Simulation summary

formula  space group  theory  result
Ti20Ga9Sn6  P63/mcm  r2SCAN  volume of the unit cell 1208 Å³; number of formula units Z 2
LuRhAu₂  P4/mmm, #123  r2SCAN  volume of the unit cell (Z = 1) 69.89 Å³
Zr3O4  Fmmm  PBEsol  volume of the unit cell 339.9 Å³; number of formula units Z 4; volume per atom 12.14 Å³
KMn₄O₅F  P4̄m2, #115  PBE+U  volume of the unit cell (Z = 1) 140.1 Å³
SnGeN₂  I4̄2d, #122  PBE  volume of the unit cell 240.4 Å³; number of atoms in the cell 16
CuBiOTe  P4/nmm, #129  PBEsol  volume of the unit cell (Z = 2) 152.3 Å³
Zn2SiSe4  I-42m  r2SCAN+rVV10  volume of the unit cell (Z = 2) 329.1 Å³
Sr₈AgIn₁₄SbSe₁₆S₁₆  Pm, #6  HSEsol  volume of the unit cell (Z = 1) 1498 Å³
SrCa3Si8  C222  PBEsol  volume of the unit cell 497.4 Å³; number of formula units Z 2
ZrTaV₂Se₆  P3̄c1, #165  r2SCAN+rVV10  volume of the unit cell 831.2 Å³; number of atoms in the cell 40
Na₃MnGaO₃F₂  P3m1, #156  r2SCAN+U  volume of the unit cell 113.1 Å³; number of formula units Z 1; volume per atom 11.31 Å³
wurtzite magnesium selenide  -  LDA  volume of the unit cell 101.2 Å³; number of formula units Z 2
BaInBO₃F₂  P6̄2c, #190  SevenNet-0 (machine-learned potential)  volume of the unit cell 225.0 Å³; number of atoms in the cell 16
MoSe₄  P2₁, #4  r2SCAN+rVV10  volume of the unit cell (80 atoms) 1988 Å³
MoReS₂Se₂  Pm, #6  r2SCAN+D3(BJ)  volume of the unit cell 114.6 Å³; number of formula units Z 1
InAl₂N₃  Imm2, #44  r2SCAN  volume of the unit cell 142.8 Å³; number of atoms in the cell 12
TiTa₂Nb₃C₃  R3, #146  r2SCAN  volume of the unit cell (hexagonal axes, Z = 3) 373.3 Å³
Sc₃Zr₃MnBiSb  P6̄, #174  MACE-MPA-0 (machine-learned potential)  volume of the unit cell (Z = 1) 202.4 Å³
Si₅Ge₃Sn₂  R3m, #160  PET-OMat-S (machine-learned potential)  volume of the unit cell (hexagonal axes) 727.7 Å³; number of formula units Z 3; volume per atom 24.26 Å³
AlTi₂VO₈  I4̄, #82  PET-MAD-S 1.6 (machine-learned potential)  volume of the unit cell (24 atoms) 225.1 Å³; volume per atom 9.379 Å³
La₂TiRh₃As₄  P4̄m2, #115  r2SCAN  volume of the unit cell (10 atoms) 191.3 Å³; volume per atom 19.13 Å³
LaAuS  C2/m, #12  r2SCAN+rVV10  volume of the unit cell 1187 Å³; number of formula units Z 16
MnVTe₃  P2₁/m, #11  r2SCAN+rVV10  volume of the unit cell (Z = 2) 252.7 Å³
Rb₃WO₃F₃  R3, #146  LDA  volume of the unit cell (hexagonal axes, Z = 3) 531.5 Å³
TiPdGe  F4̄3m, #216  optB88-vdW  volume of the unit cell (Z = 4) 211.8 Å³
TlIrS₂  P6₃/mmc, #194  HSE06  volume of the unit cell 163.1 Å³; number of formula units Z 2
GaHfTe  P4/nmm, #129  r2SCAN  volume of the unit cell (Z = 2) 128.6 Å³; volume per atom 21.44 Å³
In₂Al₄N₅As  P3m1, #156  MACE-MPA-0 (machine-learned potential)  volume of the unit cell (Z = 1) 167.0 Å³
YLuTa₂O₈  I4̄, #82  PBEsol  volume of the unit cell 286.0 Å³; number of atoms in the cell 24
Rb2SnBrI3  I4mm  r2SCAN  volume of the unit cell 692.5 Å³; number of atoms in the cell 14
Ga2O3  P-3m1  MACE-MPA-0 (machine-learned potential)  volume of the unit cell 57.09 Å³; number of formula units Z 1
post-aragonite barium carbonate  -  r2SCAN  volume of the unit cell 133.0 Å³; number of atoms in the cell 10